Q: What does r2SCAN with HSE06's opening give for amorphous SiO2/largely crystalline HfO2 with an oxide layer of 75% Dy and 25% Rb (remark: a learned potential made the glass; 4f levels left out)?
A: The theoretical slab gap is 4.768 eV.